BiPtS (P213) by r2SCAN → colour CIELAB (L*) 74, colour CIELAB (a*) 0.00, colour CIELAB (b*) 3, colour CIELAB (C*) 3
AuHf2Ir2 (P4/mbm) by r2SCAN → colour CIELAB (L*) 76, colour CIELAB (a*) -3, colour CIELAB (b*) 4, colour CIELAB (C*) 5
K2Mg(CO3)2 (dipotassium magnesium dicarbonate) (R-3m) by r2SCAN → isochoric specific heat at 298 K 0.820 J/(g K)
BiCrS2 (P21/m) by r2SCAN+rVV10 → resistivity times mean free path along worst axis 574 ×10⁻¹⁶ Ω m²
zinc-blende magnesium monosulfide, temperature: 300 by r2SCAN → lattice thermal conductivity in its best direction at 300 K by the Boltzmann equation in r2SCAN 43.22 W/(m K), mean lattice thermal conductivity with one isotope of each element at 300 K by the Boltzmann equation in r2SCAN 45.88 W/(m K), share of the heat-carrying phonons' scattering that is by four-phonon collisions at 300 K by the Boltzmann equation in r2SCAN 11.9 %, free path beyond which half of the heat is carried at 300 K by the Boltzmann equation in r2SCAN 65.6 nm, lattice thermal conductivity along a at 300 K by the Boltzmann equation in r2SCAN 43.22 W/(m K), lattice thermal conductivity along b at 300 K by the Boltzmann equation in r2SCAN 43.22 W/(m K)
As2Au (C2/c) by r2SCAN → field gradient Vzz (As) -7.99 ×10²¹ V/m², field gradient's asymmetry (As) 0.68, quadrupole coupling size (As) 60.1 MHz, highest NQR line (As) 32.3 MHz
zinc-blende cadmium(II) telluride, Cd vacancy by HSE06 (remark: shallow levels aren't counted) → highest stable charge 0 e, lowest stable charge -2 e
Y2ScIn3Se6 (C2/m) by r2SCAN+rVV10 → shear modulus 26.0 GPa, Young's modulus 65.2 GPa, Poisson ratio 0.25, density 5.33 g/cm³, hydrostatic bulk modulus 44.2 GPa, universal anisotropy index 0.70
Hf3InPd4 (P4/mmm) by r2SCAN → interband ε2 (0.5 eV) 67, interband ε2 (0.75 eV) 46, interband ε2 (1 eV) 26, interband ε2 (1.25 eV) 21, interband ε2 (1.5 eV) 15, interband ε2 (2 eV) 8.9
Bi2Ge3Te6 (R3m), mobile electrons by r2SCAN + SOC (remark: The undoped crystal's own electrons and holes change the coefficient by 10 μV/K or more up to 10²⁰ per cm³ at 300 K, up to 10²⁰ at 600 K and up to 10²¹ at 900 K, and the second set's often at heavier doping and lower temperature too. Those values hang on the overlap, and on giving electrons and holes the same relaxation time. r2SCAN can close a real gap. HSE06 gives these bands no gap) → Seebeck coefficient at 900 K (doping 1e+21 per cm³) -64 μV/K
AuLa2Rh4Sn3 (P-4m2) by r2SCAN → states at Fermi level with spin-orbit coupling 0.51 per eV per atom
B2NiO16S4 (C2/c) by HSE06 → sizes of the largest moments within atomic spheres (Ni) 1.77 μB
BiScTe3 (R3m), Bi antisite on the Sc site, in the growth that favours it most by r2SCAN+rVV10 with HSE06 band edges (remark: further charges may be stable) → formation energy with Fermi level at valence band top (charge 0) -0.05 eV
CaCs2Cu2S4 (C2/m) by optB88-vdW → calculated band gap 0.00 eV
Bi4TiZr3 (P3m1) by vdW-DF3-opt1 → volume 25.4 Å³ per atom
Co2FeNi (P4mm), (110) surface plane, 5.2 Å film by PBEsol+DMFT → largest lasting moment of a d shell in the paramagnet 2.613 μB, largest instantaneous moment of a d shell 2.804 μB
Ag4Cu3F12Rb (Im-3) by r2SCAN+U → electrons per atom (filled shells, Rb 4p) 6.0, band centre from the Fermi level (filled shells, Rb 4p) -9.75 eV, electrons per atom (filled shells, Ag 4d) 9.8, band centre from the Fermi level (filled shells, Ag 4d) -1.56 eV, electrons per atom (filled shells, Cu 3d) 9.1, band centre from the Fermi level (filled shells, Cu 3d) -4.15 eV
GaAlTe2 (P-6m2) by DD-RSH-CAM → calculated smallest direct gap 2.105 eV
Ni2ScSn (P63/mmc) by r2SCAN → nearest neighbours (Ni–Sn) 2.55 Å, nearest neighbours (Sc–Ni) 2.75 Å
Ga3Mg2Mo (Cmcm) by r2SCAN → bulk modulus 97 GPa
KGeO(PO4) (potassium germanyl phosphate) (Pna21), As incorporated on the Ge sublattice, site 4a at 0.25 0.75 0.81, in the growth that favours it most by r2SCAN with HSE06 band edges (remark: further charges may be stable) → formation energy with Fermi level at valence band top (charge +1) -2.41 eV, formation energy with Fermi level at valence band top (charge 0) 1.47 eV, formation energy with Fermi level at valence band top (charge -1) 5.24 eV
CaBi2HfO6 (R3), Tb on Ca's site, in the growth that favours it most by r2SCAN with HSE06 band edges → formation energy with Fermi level at valence band top (charge +1) -2.08 eV, formation energy with Fermi level at valence band top (charge 0) 1.28 eV, formation energy with Fermi level at valence band top (charge -1) 4.39 eV
Cs2AsBr5 (I4mm) by r2SCAN+rVV10 → energy above hull 39 meV/atom, cohesive energy 2.81 eV/atom, density 4.03 g/cm³
CrNiRh6 (P4/mmm) by r2SCAN → colour CIELAB (L*) 89, colour CIELAB (a*) 1, colour CIELAB (b*) 2, colour CIELAB (C*) 3